Crystal & Symmetry & Method & Remark & Result \\
\hline
tetragonal NbTc$_{2}$ & I4/mmm & r2SCAN meta-GGA & - & total spin moment 0.00 μB/formula unit \\
Pt11Ge6 & Amm2 & r2SCAN meta-GGA & - & net moment 0.00 μB/formula unit \\
tetragonal O$_{2}$PbZr$_{2}$ & I4/mmm & r2SCAN meta-GGA & the magnetic order is undecided & total magnetic moment 0.00 μB/formula unit \\
rhombohedral lithium magnesium orthophosphate & R3 & HSE06 hybrid DFT & - & total spin moment 0.00 μB per formula unit \\
fluorite-type copper dialuminide & Fm$\bar{3}$m & r2SCAN meta-GGA & - & net magnetic moment 0.00 μB per formula unit \\
rhombohedral Co$_{3}$NiSc$_{2}$ & R$\bar{3}$m & r2SCAN meta-GGA & - & total spin moment per formula unit 3.14 μB \\
tetragonal Co$_{2}$FeGa$_{4}$ & I4/mmm & DFT-LDA & - & magnetic moment per formula unit 0.00 μB \\
orthorhombic Be$_{7}$O$_{11}$Si$_{2}$ & Pna2$_{1}$ & r2SCAN meta-GGA & - & net magnetic moment 0.00 μB per formula unit \\
Ho4GaSbS9 & Aea2 & HSE06 hybrid DFT & 4f moments left out & net moment per formula unit 0.00 μB \\
monoclinic Cu$_{2}$S$_{2}$Se$_{2}$SiZn & C2 & r2SCAN+rVV10 & - & magnetic moment per formula unit 0.00 μB \\
BaMg3S4 & I-42m & r2SCANh & - & magnetic moment 0.00 μB/formula unit \\
monoclinic BaO$_{2}$Pb & P2$_{1}$/c & r2SCAN meta-GGA & - & total magnetic moment 0.00 μB/formula unit \\
tetragonal NaPb$_{4}$Th & P4/mmm & r2SCAN+rVV10 & - & M$_{tot}$ 0.00 μB per formula unit \\
CsNaHg2P2 & Ibam & r2SCAN meta-GGA & - & magnetic moment 0.00 μB/formula unit \\
orthorhombic tantalum dinitride & Immm & r2SCAN meta-GGA & - & net moment 0.00 μB/formula unit \\
trigonal Al$_{2}$ScSi$_{2}$ & P$\bar{3}$m1 & r2SCAN meta-GGA & - & total magnetic moment 0.00 μB per formula unit \\